Calculated properties

1. In9AlSb2As8 (space group P-4): r2SCAN+rVV10 volume of the unit cell 573.0 Å³, number of formula units Z 1, volume per atom 28.65 Å³